GaNiPdTi (space group F-43m, #216) by r2SCAN -> min. optical phonon freq. at Γ (imag. as negative) 90.05 cm^-1, average linear thermal expansion coefficient at 300 K 13.49 ×10⁻⁶ K⁻¹, Grüneisen constant γ at 300 K 2.460, heat capacity at constant pressure (300 K) 99.76 J/(mol K), absolute entropy at 298.15 K 149.28 J/(mol K)
Rh4MnY2As3 (space group P-4m2, #115) by r2SCAN -> energy above the ground-state hull 59 meV/atom, crystal binding energy relative to isolated atoms 5.14 eV per atom, N(EF) 0.47 per eV per atom, γ_bare 11.2 mJ/(mol K²), density 8.31 g/cc
Mn3Cl7F (space group Cm, #8) by r2SCAN+U+rVV10 -> energy above the ground-state hull 46 meV/atom, N(EF) 0.06 per eV per atom, γ_bare 1.6 mJ/(mol K²), density 3.00 g/cc
ReNb8 (space group I4/mmm, #139) by PBEsol+DMFT -> Sommerfeld constant 27.810 mJ/(mol K²)
Bi6Al2Ca5 (space group Pbam, #55) by r2SCAN+rVV10 -> energy above the ground-state hull 0.0 meV/atom, crystal binding energy relative to isolated atoms 3.36 eV per atom, N(EF) 0.18 per eV per atom, γ_bare 5.5 mJ/(mol K²), density 6.31 g/cc, formation enthalpy with spin-orbit coupling -0.746 eV per atom
W4Ta5 (space group I4/mmm, #139) by r2SCAN -> energy above the ground-state hull 8 meV/atom, crystal binding energy relative to isolated atoms 8.05 eV per atom, N(EF) 0.78 per eV per atom, γ_bare 16.56 mJ/(mol K²), density 17.82 g/cc, formation enthalpy with spin-orbit coupling -0.088 eV per atom
AlAgCo2 (space group P-6m2, #187) by PBEsol+DMFT -> Sommerfeld constant 21.404 mJ/(mol K²)
amorphous Fe84B16 by r2SCAN (remark: a learned potential made the glass) -> phonon contribution to the entropy at 300 K 3.10 k_B per atom, ZPVE 46.4 meV/atom